Calculated properties

[EAM (force field)] Ti-W-Al compound TiWAl6 in No. 123 (remark: doubtful: it relaxed to a cell whose proportions differ from the given one's by over 8%): unit cell volume = 134.7 Å³, number of atoms in the cell = 8, volume per atom = 16.84 Å³
[HSE06] thallium gold iodide TlAuI2 in No. 84: unit cell volume = 441.0 Å³, number of atoms in the cell = 8, volume per atom = 55.12 Å³